Simulation summary

cubic zirconium dodecaboride (Fm-3m, #225) was studied in MACE-MPA-0 (machine-learned potential), where its volume of the unit cell (52 atoms) equals 407.3 Å³.
orthorhombic lead bromide chloride (Pnma, #62) was studied in optB86b-vdW, where its cell volume equals 327.5 Å³ and its number of formula units Z equals 4.
Within DFT-PBEsol, rhombohedral Mg2Pb3 (R-3m, #166) is found to have a cell volume V (hexagonal axes, 15 atoms) of 400.9 Å³.
Within SevenNet-0 (machine-learned potential), cubic Laves phase erbium dialuminide is found to have a volume of the unit cell (Z = 8) of 477.5 Å³ and a volume per atom of 19.90 Å³.
orthorhombic TiAlNb2O8 (C222, #21) was studied in TM, where its unit cell volume equals 285.3 Å³ and its number of formula units Z equals 2.
monoclinic Zr2SiC3 (Cm, #8) was studied in DFT-PBEsol, where its volume of the conventional unit cell (Z = 2) equals 144.5 Å³.
Within DFT-r2SCAN, Ir4BeAl3 (P4/mmm) is found to have a unit cell volume of 102.1 Å³, a number of atoms in the cell of 8 and a volume per atom of 12.76 Å³.
copper was studied in PET-OMat-S (machine-learned potential), where its conventional cell volume equals 47.13 Å³ and its number of atoms in the cell equals 4.
Within PET-OMat-S (machine-learned potential), orthorhombic iron monoboride (Cmcm, #63) is found to have a volume of the conventional unit cell (Z = 4) of 63.74 Å³.
cubic Na4FeCl6F (F-43m, #216) was studied in r²SCAN+U+rVV10, where its volume of the conventional unit cell (48 atoms) equals 1331 Å³ and its volume per atom equals 27.73 Å³.
orthorhombic scandium orthotantalate (Cmc21, #36) was studied in DFT-r2SCAN, where its unit cell volume (24 atoms) equals 304.8 Å³ and its volume per atom equals 12.70 Å³.
β-tridymite silicon(IV) oxide (P63/mmc, #194) was studied in SevenNet-l3i5 (machine-learned potential), where its unit cell volume equals 207.5 Å³, its number of atoms in the cell equals 12 and its volume per atom equals 17.29 Å³.
Within DFT-r2SCAN, cubic Co3SnN (Fd-3m, #227) is found to have a volume of the conventional unit cell of 989.6 Å³ and a number of atoms in the cell of 80.
orthorhombic CaNiIn2O5 (Cmcm, #63) was studied in r²SCAN+U, where its unit-cell volume equals 467.3 Å³, its number of atoms in the cell equals 36 and its volume per atom equals 12.98 Å³.
monoclinic Ca2CdO3 (C2/c, #15) was studied in DFT-r2SCAN, where its unit cell volume equals 323.5 Å³ and its number of atoms in the cell equals 24.
orthorhombic ordered IrSn0.5Ge0.5 (Pmmn, #59) was studied in DFT-r2SCAN, where its cell volume V (8 atoms) equals 140.2 Å³.